DFT results

Formula  Space group  Theory  Remark  Result
Cd6S3Te2Se  P31m  PET-OMAD-S (machine-learned potential)  -  unit cell volume 339.0 Å³; number of atoms in the cell 12
Sr3YAl8  P3m1  DFT (r2SCAN)  -  unit cell volume 271.5 Å³; number of formula units Z 1
WMnSr2O6  #87  PET-OMat-S (machine-learned potential)  not the ground state  unit cell volume (20 atoms) 269.4 Å³
ZnCuK2Sb2  #187  r²SCAN+rVV10  -  unit cell volume 177.9 Å³; number of atoms in the cell 6